crystal; space group; system; theory; remark; result
lead uranate; Pbcm; U antisite on the Pb site (UPb), growth conditions most conducive to defect formation; r²SCAN with HSE06 band edges; further charges may be stable; "defect formation energy ΔH_D,q (q = +4, E_F = E_V) -4.46 eV; defect formation energy ΔH_D,q (q = +3, E_F = E_V) -3.68 eV; defect formation energy ΔH_D,q (q = +2, E_F = E_V) -2.13 eV; defect formation energy ΔH_D,q (q = +1, E_F = E_V) -0.36 eV; defect formation energy ΔH_D,q (q = 0, E_F = E_V) 1.53 eV; defect formation energy ΔH_D,q (q = -1, E_F = E_V) 3.31 eV"
Al2CaO6Si; Cc; N replacing O (NO), Wyckoff position 4a at (0.4, 0.09, 0.63), chemical potentials most favourable to the defect; r²SCAN with HSE06 band edges; further charges may be stable; "defect formation energy ΔH_D,q (q = 0, E_F = E_V) 2.35 eV; defect formation energy ΔH_D,q (q = -1, E_F = E_V) 4.56 eV"
K3O3SV; P21/m; Ba replacing K (Ba(K)), 2e (0.26, 0.25, 0.5), under optimal growth conditions for forming this defect; r²SCAN with HSE06 band edges; further charges may be stable; "defect formation energy ΔH_D,q (q = +1, E_F = E_V) -2.44 eV; defect formation energy ΔH_D,q (q = 0, E_F = E_V) 0.95 eV"
SrHfO3; Pnma; interstitial O, in the growth that favours it most; r²SCAN with HSE06 band edges; further charges may be stable; "defect formation energy ΔH_D,q (q = +2, E_F = E_V) 1.21 eV; defect formation energy ΔH_D,q (q = +1, E_F = E_V) 1.42 eV; defect formation energy ΔH_D,q (q = 0, E_F = E_V) 2.23 eV; defect formation energy ΔH_D,q (q = -1, E_F = E_V) 5.00 eV; defect formation energy ΔH_D,q (q = -2, E_F = E_V) 7.71 eV"
AuO3Sb; C2/m; F replacing O (FO), Wyckoff position 4i (0.45, 0, 0.68), chemical potentials set by the decomposition products; r²SCAN with HSE06 band edges; "further charges may be stable; The perfect crystal gains by a distortion that a defect or a carrier set off in another calculation, so it is probably unstable at 0 K, and these numbers are for the undistorted form"; defect formation energy ΔH_D,q (q = +1, E_F = E_V) 1.06 eV
lithium metaborate; I-42d; O vacancy (VO), growth conditions most conducive to defect formation; r²SCAN with HSE06 band edges; further charges may be stable; "defect formation energy ΔH_D,q (q = +2, E_F = E_V) -6.01 eV; defect formation energy ΔH_D,q (q = +1, E_F = E_V) -1.64 eV; defect formation energy ΔH_D,q (q = 0, E_F = E_V) 2.55 eV"
MgCdSi2P4; I-4; P vacancy, in the growth that favours it most; r²SCAN with HSE06 band edges; -; defect formation energy ΔH_D,q (q = -3, E_F = E_V) 9.22 eV
orthorhombic magnesium metasilicate perovskite; -; Si antisite on the Mg site (SiMg), growth conditions most conducive to defect formation; r²SCAN with HSE06 band edges; further charges may be stable; "defect formation energy ΔH_D,q (q = +2, E_F = E_V) -5.23 eV; defect formation energy ΔH_D,q (q = +1, E_F = E_V) -0.35 eV; defect formation energy ΔH_D,q (q = 0, E_F = E_V) 5.10 eV; defect formation energy ΔH_D,q (q = -1, E_F = E_V) 12.27 eV; defect formation energy ΔH_D,q (q = -2, E_F = E_V) 19.31 eV"
alpha-trigermanium tetranitride; -; P replacing N (PN), equilibrated with the material's decomposition phases, lattice site 6c (0.0, 0.68, 0.04); r²SCAN with HSE06 band edges; further charges may be stable; "defect formation energy ΔH_D,q (q = +2, E_F = E_V) 1.56 eV; defect formation energy ΔH_D,q (q = +1, E_F = E_V) 2.28 eV; defect formation energy ΔH_D,q (q = 0, E_F = E_V) 2.91 eV; defect formation energy ΔH_D,q (q = -2, E_F = E_V) 11.39 eV"
BaSrAg2Te2F2; P4mm; Ag vacancy, in the growth that favours it most; r²SCAN with HSE06 band edges; -; "defect formation energy ΔH_D,q (q = 0, E_F = E_V) 0.85 eV; defect formation energy ΔH_D,q (q = -1, E_F = E_V) 0.92 eV"
ThOSe; P4/nmm; F on Se's site, in the growth that favours it most; r²SCAN with HSE06 band edges; -; "defect formation energy ΔH_D,q (q = +1, E_F = E_V) -1.40 eV; defect formation energy ΔH_D,q (q = 0, E_F = E_V) 0.20 eV"
orthorhombic-I zirconium oxide; Pbca; Sc replacing Zr (ScZr), growth conditions most conducive to defect formation; r²SCAN with HSE06 band edges; -; defect formation energy ΔH_D,q (q = -1, E_F = E_V) 2.70 eV
AsTeSe; C2/m; As vacancy, in the growth that favours it most; r²SCAN+rVV10 with HSE06 band edges; further charges may be stable; "defect formation energy ΔH_D,q (q = 0, E_F = E_V) 0.92 eV; defect formation energy ΔH_D,q (q = -1, E_F = E_V) 0.93 eV; defect formation energy ΔH_D,q (q = -3, E_F = E_V) 0.97 eV"
MgB9N; R-3m; S on N's site, in the growth that favours it most; r²SCAN with HSE06 band edges; further charges may be stable; "defect formation energy ΔH_D,q (q = +1, E_F = E_V) -0.26 eV; defect formation energy ΔH_D,q (q = 0, E_F = E_V) 2.08 eV"
C3KN3O4; C2/m; H in an interstitial position (H(i)), μ_i fixed by the host's decomposition phases; r²SCAN with HSE06 band edges; -; "defect formation energy ΔH_D,q (q = +1, E_F = E_V) 0.08 eV; defect formation energy ΔH_D,q (q = 0, E_F = E_V) 0.65 eV; defect formation energy ΔH_D,q (q = -1, E_F = E_V) 2.86 eV"
Sr2Ge3O8; C2/m; La on Sr's site, in the growth that favours it most; r²SCAN with HSE06 band edges; -; "defect formation energy ΔH_D,q (q = +1, E_F = E_V) -3.02 eV; defect formation energy ΔH_D,q (q = -1, E_F = E_V) 5.64 eV"